When CdZnS2 (space group P3m1) is calculated with DFT (PBEsol), the bulk modulus is 67 GPa.
When rhombohedral SrUO4 is calculated with hybrid DFT (HSE06), the calculated band gap is 3.55 eV.
We ran DFT (LDA) on a nanosheet of Sb2STe2 (space group R3m, rhombohedral) (1-layer) (remark: doubtful: it includes the strain energy of another functional's geometry) and found that its cleavage energy is 0.36 J/m2.
When ordered Ga0.25Al0.75As (space group R3m, rhombohedral) (same cell size and shape as InAl3As4) is calculated with HSE06+D3(BJ), the calculated smallest direct gap is 1.746 eV. As measured, unstrained Ga0.25Al0.75As (alloy, F-43m) has a smallest direct gap of 2.42 eV (300 K, Schottky barrier photoresponse).